First-principles data

| compound | space group | theory | result |
|---|---|---|---|
| Ti2LaCaO5N | Pc | r2SCAN | unit cell volume 235.8 Å³; number of formula units Z 2 |
| InPSe2S2 | P21 | HSE06+D3 | cell volume V 297.1 Å³; number of formula units Z 2 |
| CoPtNi2Si4 | Pm | TPSS | cell volume (8 atoms) 100.6 Å³ |
| Zr3MgP | Pm-3m | MACE-MPA-0 (machine-learned potential) | unit cell volume (Z = 1) 117.6 Å³ |
| hcp Ni | - | PET-OMat-S (machine-learned potential) | volume of the conventional unit cell (2 atoms) 21.63 Å³; volume per atom 10.81 Å³ |
| PuOSe | P4/nmm | r2SCAN | unit cell volume 105.5 Å³; number of atoms in the cell 6; volume per atom 17.58 Å³ |
| CuRhO3 | C2/m | PBEsol | unit cell volume (20 atoms) 215.8 Å³ |
| AlTi2 | I4/mmm | PET-OMAD-S (machine-learned potential) | cell volume 97.99 Å³; number of formula units Z 2 |
| Zn2MgO3 | Cm | PBE | unit-cell volume (24 atoms) 295.8 Å³ |
| VN | P63/mmc | PET-OMat-S (machine-learned potential) | volume of the unit cell 34.92 Å³; number of atoms in the cell 4 |
| ZnSbP | R3m | LDA | volume of the unit cell (hexagonal axes) 178.6 Å³; number of atoms in the cell 9; volume per atom 19.84 Å³ |
| K2Na2PbO4 | C2/m | SevenNet-l3i5 (machine-learned potential) | volume of the unit cell (Z = 2) 319.8 Å³ |
| Nb5Ta3 | P4/mmm | r2SCAN | volume of the conventional unit cell 144.3 Å³; number of formula units Z 1 |
| AlHf2O | P63/mmc | PBEsol | cell volume (8 atoms) 121.3 Å³ |
| Ti2Mn3Li3O10 | P-1 | r2SCAN+U | cell volume 185.6 Å³; number of atoms in the cell 18 |
| CuAu2Hf | P4/mmm | AM05 | unit-cell volume (4 atoms) 65.33 Å³; volume per atom 16.33 Å³ |